Q: What does r2SCAN meta-GGA give for CsCl-type FeCo?
A: The n(Fe 3d) per atom summed over filled states is 6.6, the mean energy of the filled iron 3d states measured from the Fermi level is -3.59 eV, the n(Co 3d) per atom summed over filled states is 7.8 and the mean energy of the filled cobalt 3d states measured from the Fermi level is -3.01 eV.